DFT results

Task: estimate the PBE+D3(BJ) result for a two-dimensional structure of ordered SnS0.5Se1.5 (Pm, monoclinic) (2L) (remark: doubtful).
Answer: CBM effective mass 0.33 mₑ

Q: What does LDA give for GaScMgO4 (R3m, rhombohedral)?
A: The CBM effective mass is 0.41 mₑ.

Q: What does r2SCAN give for T2-Al2MgC2 (under an applied pressure of 4 GPa)?
A: The CBM effective mass is 0.35 mₑ.

Q: What does r2SCAN+SOC give for a sheet of W2Se3Te (+3.2% biaxial strain in its plane)?
A: The CBM effective mass is 0.37 mₑ.